Ti4Al2CN [P-3m1]
functional: SevenNet-l3i5 (machine-learned potential)
cell volume V (Z = 1): 109.2 Å³

TiPTe [Immm]
functional: DFT (r2SCAN)
unit cell volume (12 atoms): 227.1 Å³

Mo2N [I41/amd]
functional: OFR2
unit cell volume (Z = 4): 142.2 Å³
volume per atom: 11.85 Å³

Ni3Ga2Al [P-6m2]
functional: DFT (r2SCAN)
cell volume: 82.98 Å³
number of formula units Z: 1

zinc-blende AlP
functional: DFT (PBEsol)
unit cell volume (8 atoms): 163.4 Å³

GaPO4 [I-4]
functional: DFT (r2SCAN)
cell volume (12 atoms): 178.4 Å³

Cd3MgSe3Te [P3m1]
functional: r2SCAN-L
cell volume (8 atoms): 241.0 Å³

Nb3CoAl3Ge2 [P-62m]
functional: DFT-LDA
volume of the unit cell (Z = 1): 131.8 Å³